Computed values

Formula & Space group & Theory & Magnetic moment [μB/formula unit] \\
\hline
cubic F$_{6}$NaNb & Fm-3m & r²SCAN & 0.00 \\
monoclinic Ba$_{2}$InIrO$_{6}$ & C2/m & r²SCAN & 2.0 \\
rhombohedral In$_{2}$N$_{3}$S$_{6}$Zr$_{6}$ & R-3 & r²SCAN & 0.00 \\
tetragonal Be$_{2}$CN$_{4}$Si$_{3}$ & P-4m2 & HSE & 0.00 \\
monoclinic Na$_{2}$O$_{6}$RuTl$_{3}$ & C2/m & r²SCAN & 1.25 \\
tetragonal Ir$_{3}$La$_{2}$MnP$_{4}$ & P-4m2 & r²SCAN & 0.00 \\
rhombohedral AgCrSe$_{2}$ & R3m & r²SCAN & 0.00 \\
monoclinic Ir$_{3}$SiY$_{3}$ & C2/m & r²SCAN & 0.00 \\